AMSET without the carriers' screening of phonons (r2SCAN's bands fitted to HSE06's, with spin-orbit coupling) predicts that PoSe₂ (space group #164) (temperature: 600, bands: hse06, carriers: electrons, doping: 19) has a Fröhlich scattering fraction for electrons in the impurity-free crystal at 600 K of 91 %, a 1/τ_POP (electrons, pure crystal, 600 K) of 97.4 per ps, an electrical conductivity σ calculated with AMSET for 10¹⁹ cm⁻³ electron doping at 600 K of 176 S/cm and a Seebeck coefficient calculated with AMSET at 600 K and an electron concentration of 10¹⁹ cm⁻³ of -106 μV K⁻¹.
AMSET without the carriers' screening of phonons (r2SCAN's bands fitted to HSE06's, with spin-orbit coupling) gives Al₂ZnGeSb₄ (space group #121) (temperature: 600, bands: hse06, carriers: electrons, doping: 19) a Fröhlich scattering fraction for electrons in the impurity-free crystal at 600 K of 82 %, a 1/τ_POP (electrons, pure crystal, 600 K) of 8.7 per ps and a Seebeck coefficient calculated with AMSET at 600 K and an electron concentration of 10¹⁹ cm⁻³ of -263 μV K⁻¹.